Simulation summary

r²SCAN with spin–orbit coupling gives electrons in ZnSiP (C2/m) (remark: The undoped crystal's own electrons and holes change the coefficient by 10 μV/K or more up to 10¹⁹ per cm³ at 300 K, up to 10¹⁹ at 600 K and up to 10²⁰ at 900 K, and the second set's often at heavier doping and lower temperature too. Those values hang on the overlap, and on giving electrons and holes the same relaxation time. r2SCAN can close a real gap. HSE06 gives these bands a gap of 0.37 eV) a Seebeck coefficient at 300 K (doping 1e+18 per cm³) of -21 μV/K, a Seebeck coefficient at 300 K (doping 1e+19 per cm³) of -83 μV/K, a Seebeck coefficient at 300 K (doping 1e+20 per cm³) of -53 μV/K and a Seebeck coefficient at 300 K (doping 1e+21 per cm³) of -47 μV/K. r²SCAN+rVV10 predicts that Nb2NiSe5 (Cmcm) has a layer thickness between outermost nuclei of 4.26 Å, a layer strain when freed of 0.0 %, a layer spacing in the crystal of 6.45 Å and a shortest contact between layers of 3.72 Å. r²SCAN gives LuInO3 (P63cm) a largest shear thickness coupling k2 of 0.0 %, a largest clamped film e31f of 0.04 C/m² and a largest harvesting figure of 0.01 GPa. r²SCAN+rVV10 shifted to the HSE06 gap predicts that CsPbPSe4 (Pnma) has a refractive index at 589 nm (along a) of 2.62, a refractive index at 589 nm (along b) of 2.73 and a refractive index at 589 nm (along c) of 2.80. r²SCAN predicts that NaLaCr2O8 (I-4m2) has a distance to the next valence band of 0.02 eV. r²SCAN+rVV10 gives CsCaIBr2 (I4/mcm) a field gradient Vzz (Br) of 8.96 ×10²¹ V/m², a field gradient's asymmetry (Br) of 0.36, a quadrupole coupling size (Br) of 66.9 MHz and a highest NQR line (Br) of 34.2 MHz. Measurements on BaO (NaCl structure, Fm-3m) find a band gap of 3.98 eV (2 K, direct, at X). HSE06 predicts that NiAs-type barium oxide has a calculated band gap of 3.84 eV. r²SCAN gives Hf2Fe2Al (Cmmm) a log moment slope with log volume of 1.18.